formula  space group  experiment  method  remark  result
K2Ca4Si8O21  P-1  -  r2SCAN meta-GGA  -  E above hull 0.0 meV per atom; E_coh per atom 6.16 eV/atom; density 2.76 g/cm³
Y2CoCrO6  P21/c  -  r²SCAN+U  -  E above hull 6 meV per atom; density 6.00 g/cm³
CaZn3V4O12  P-1  -  r²SCAN+U  -  E above hull 67 meV per atom; density 5.28 g/cm³
Rb2TlBi  P21/m  -  r²SCAN+rVV10  -  E above hull 0.0 meV per atom; E_coh per atom 2.03 eV/atom; density 5.42 g/cm³; formation energy with SOC -0.417 eV/atom
RaSr2S3  P-3m1  -  r²SCAN+rVV10  -  E above hull 25 meV per atom; E_coh per atom 4.86 eV/atom; density 4.61 g/cm³; formation energy with SOC -2.398 eV/atom
Ag2CuCdCl6  P1  -  r2SCAN meta-GGA  -  E above hull 44 meV per atom; E_coh per atom 2.70 eV/atom; density 4.43 g/cm³
CuAl2(P2O7)2  P21/c  -  r2SCAN meta-GGA  -  E above hull 0.0 meV per atom; E_coh per atom 5.57 eV/atom; density 3.10 g/cm³
CsMn2Br6  C2/m  -  r²SCAN+U+rVV10  -  E above hull 81 meV per atom; density 3.73 g/cm³
Rb2TlPuO6  I4/mmm  -  r2SCAN meta-GGA  -  E above hull 1 meV per atom; E_coh per atom 4.30 eV/atom; density 7.18 g/cm³; formation energy with SOC -1.963 eV/atom
Na2Y2O(BO3)2  P21/c  -  r2SCAN meta-GGA  -  E above hull 0.0 meV per atom; E_coh per atom 6.31 eV/atom; density 3.99 g/cm³
double perovskite Sr2InSbO6  -  Sr2InSbO6 (cubic, Fm-3m): density 6.34 g/cm³  r2SCAN meta-GGA  -  E above hull 0.0 meV per atom; E_coh per atom 4.98 eV/atom; density 6.30 g/cm³; formation energy with SOC -2.419 eV/atom
AcNpHfO6  P-31c  -  r²SCAN+U  -  E above hull 93 meV per atom; density 8.46 g/cm³
Ag2HfF6  P21/c  -  r2SCAN meta-GGA  -  E above hull 74 meV per atom; E_coh per atom 4.67 eV/atom; density 5.56 g/cm³; formation energy with SOC -2.735 eV/atom
BaSr2Fe2N4  Immm  -  r2SCAN meta-GGA  -  E above hull 31 meV per atom; E_coh per atom 4.45 eV/atom; density 4.73 g/cm³
Na3UI2Cl6  C2/m  -  r²SCAN+U  -  E above hull 85 meV per atom; density 3.33 g/cm³
Cu2S  Pnma  Cu2S (chalcocite, P21/c): density 5.8 g/cm³ (specific gravity); Cu2S (phase not stated): cohesive energy 3.55 eV per atom (heats of formation)  r2SCAN meta-GGA  -  E above hull 31 meV per atom; E_coh per atom 3.77 eV/atom; density 5.82 g/cm³
Yb2CoRhO6  C2/m  -  r²SCAN+U  -  E above hull 106 meV per atom; density 9.32 g/cm³
Li2HgSiO4  I-42m  -  r2SCAN meta-GGA  -  E above hull 22 meV per atom; E_coh per atom 4.59 eV/atom; density 5.75 g/cm³; formation energy with SOC -2.129 eV/atom
CaGaSbO5  C2/c  -  r2SCAN meta-GGA  -  E above hull 0.0 meV per atom; E_coh per atom 4.98 eV/atom; density 5.07 g/cm³; formation energy with SOC -2.269 eV/atom
C24H24FeN6O2S2  P-1  -  r²SCAN+rVV10  -  E above hull 222 meV per atom; E_coh per atom 4.94 eV/atom; density 1.59 g/cm³
Ba3MnRu2O9  P-3m1  -  r²SCAN+U  -  E above hull 0.0 meV per atom; density 6.77 g/cm³
NaBa2AcTe4  P2/m  -  r²SCAN+rVV10  -  E above hull 29 meV per atom; E_coh per atom 4.28 eV/atom; density 5.40 g/cm³; formation energy with SOC -1.847 eV/atom
Fr2YAgI6  Fm-3m  -  r²SCAN+rVV10  -  E above hull 12 meV per atom; density 5.41 g/cm³; formation energy with SOC -1.407 eV/atom
C14H24AuKN2O6S2  P-1  -  r²SCAN+rVV10  -  E above hull 238 meV per atom; E_coh per atom 4.34 eV/atom; density 2.01 g/cm³; formation energy with SOC -0.304 eV/atom
MgGe(SO4)3  R3c  -  r2SCAN meta-GGA  -  E above hull 3 meV per atom; E_coh per atom 4.52 eV/atom; density 2.95 g/cm³
Ca2CoF7  Pnma  -  r²SCAN+U  -  E above hull 16 meV per atom; density 3.37 g/cm³
Ag2BiAlS4  Pmn21  -  r2SCAN meta-GGA  -  E above hull 56 meV per atom; E_coh per atom 3.49 eV/atom; density 5.04 g/cm³; formation energy with SOC -0.524 eV/atom
Ca4P6O19  P-1  -  r2SCAN meta-GGA  -  E above hull 1 meV per atom; E_coh per atom 5.68 eV/atom; density 2.89 g/cm³
CsTm5Te8  C2/m  -  r²SCAN+rVV10  4f levels left out  E above hull 1 meV per atom; density 6.76 g/cm³; formation energy with SOC -1.631 eV/atom
Ba3CaNp2O9  C2/m  -  r2SCAN meta-GGA  -  E above hull 45 meV per atom; E_coh per atom 6.14 eV/atom; density 7.14 g/cm³; formation energy with SOC -3.329 eV/atom
LiPdGaF6  P-31c  -  r2SCAN meta-GGA  -  E above hull 0.0 meV per atom; E_coh per atom 4.02 eV/atom; density 4.83 g/cm³
BaRuO4Cl  P-1  -  r2SCAN meta-GGA  -  E above hull 79 meV per atom; E_coh per atom 4.63 eV/atom; density 3.74 g/cm³